Simulation summary

Within r2SCAN+rVV10, amorphous indium germanium silicon oxide (In$_{0.5}$Ge$_{0.3}$Si$_{0.2}$O$_{1.75}$) (remark: a learned potential made the glass) is found to have an electronic dielectric constant of 3.51 and a static dielectric constant of 11.4.

amorphous hafnium tantalum oxide (Hf$_{0.56}$Ta$_{0.44}$O$_{2.22}$) was studied in r2SCAN+rVV10 (remark: a learned potential made the glass), where its electronic dielectric constant equals 4.29 and its static dielectric constant equals 18.2.

amorphous Hf70Al30 oxide was studied in r2SCAN+rVV10 (remark: a learned potential made the glass), where its electronic dielectric constant equals 4.01 and its static dielectric constant equals 18.0.

amorphous Zn80Hf20 oxide was studied in r2SCAN+rVV10 (remark: a learned potential made the glass), where its electronic dielectric constant equals 4.12 and its static dielectric constant equals 15.0.

a-Al-La-Sc-O (cation ratio Al:La:Sc = 62:31:7) was studied in r2SCAN+rVV10 (remark: a learned potential made the glass), where its electronic dielectric constant equals 3.38 and its static dielectric constant equals 14.5.

Within r2SCAN+rVV10, amorphous Si36Al35Y29 oxide (remark: a learned potential made the glass) is found to have an electronic dielectric constant of 2.89 and a static dielectric constant of 9.28.

amorphous Si66Al34 oxide was studied in r2SCAN+rVV10 (remark: a learned potential made the glass), where its electronic dielectric constant equals 2.29 and its static dielectric constant equals 4.77.

amorphous zinc gallium oxide (Zn$_{0.52}$Ga$_{0.48}$O$_{1.24}$) was studied in r2SCAN+rVV10 (remark: a learned potential made the glass), where its electronic dielectric constant equals 3.73 and its static dielectric constant equals 12.4.

Within r2SCAN+rVV10, amorphous silicon aluminum boron oxide (Si$_{0.65}$Al$_{0.21}$B$_{0.14}$O$_{1.825}$) (remark: a learned potential made the glass; the cells have voids) is found to have an electronic dielectric constant of 2.22 and a static dielectric constant of 4.16.

amorphous In70Mg20Sn10 oxide was studied in r2SCAN+rVV10 (remark: a learned potential made the glass), where its electronic dielectric constant equals 4.18 and its static dielectric constant equals 14.9.

amorphous Si88B6Ca6 oxynitride with 68% N was studied in r2SCAN+rVV10 (remark: a learned potential made the glass), where its electronic dielectric constant equals 3.46 and its static dielectric constant equals 7.28.

amorphous titanium aluminum hafnium oxide (Ti$_{0.5}$Al$_{0.3}$Hf$_{0.2}$O$_{1.85}$) was studied in r2SCAN+rVV10 (remark: a learned potential made the glass), where its electronic dielectric constant equals 4.53 and its static dielectric constant equals 21.9.

a-Te-As-Si (26 at.% As and 23 at.% Si, balance Te) was studied in r2SCAN+rVV10 (remark: a learned potential made the glass), where its electronic dielectric constant equals 10.8 and its static dielectric constant equals 14.5.

amorphous yttrium zirconium hafnium tantalum oxide (Y$_{0.65}$Zr$_{0.19}$Hf$_{0.1}$Ta$_{0.06}$O$_{1.705}$) was studied in r2SCAN+rVV10 (remark: a learned potential made the glass), where its electronic dielectric constant equals 4.14 and its static dielectric constant equals 20.5.

amorphous As6Se87Te7 was studied in r2SCAN+rVV10 (remark: a learned potential made the glass), where its electronic dielectric constant equals 7.83 and its static dielectric constant equals 11.2.

amorphous silicon boron yttrium oxide (Si$_{0.37}$B$_{0.34}$Y$_{0.29}$O$_{1.685}$) was studied in r2SCAN+rVV10 (remark: a learned potential made the glass), where its electronic dielectric constant equals 2.74 and its static dielectric constant equals 7.97.

a-Si$_{0.054}$B$_{0.652}$N$_{0.293}$:H (8 at.% H, density 2.475 g/cm³) was studied in r2SCAN+rVV10 (remark: a learned potential made the glass), where its electronic dielectric constant equals 8.79 and its static dielectric constant equals 12.4.

amorphous In75Sn25 oxide was studied in r2SCAN+rVV10 (remark: a learned potential made the glass), where its electronic dielectric constant equals 4.50 and its static dielectric constant equals 17.0.

amorphous Si oxynitride with 87% N was studied in r2SCAN+rVV10 (remark: a learned potential made the glass), where its electronic dielectric constant equals 3.94 and its static dielectric constant equals 8.13.

a-HfSrON (25.1 at.% Hf, 15.4 at.% Sr, 47.6 at.% O and 11.9 at.% N) was studied in r2SCAN+rVV10 (remark: a learned potential made the glass), where its electronic dielectric constant equals 4.21 and its static dielectric constant equals 16.7.

Within r2SCAN+rVV10, a-AsSb$_2$Te$_2$ (remark: a learned potential made the glass) is found to have an electronic dielectric constant of 22.6 and a static dielectric constant of 50.0.

Within r2SCAN+rVV10, amorphous hafnium silicon lanthanum oxide (Hf$_{0.49}$Si$_{0.26}$La$_{0.25}$O$_{1.875}$) (remark: a learned potential made the glass) is found to have an electronic dielectric constant of 3.74 and a static dielectric constant of 17.6.

Within r2SCAN+rVV10, a-HfSiON (23.3 at.% Hf, 14.3 at.% Si, 36.8 at.% O and 25.6 at.% N) (remark: a learned potential made the glass) is found to have an electronic dielectric constant of 4.63 and a static dielectric constant of 17.5.

Within r2SCAN+rVV10, a-Si$_{0.554}$C$_{0.446}$:H (35 at.% H, density 2.078 g/cm³) (remark: a learned potential made the glass) is found to have an electronic dielectric constant of 5.01 and a static dielectric constant of 7.45.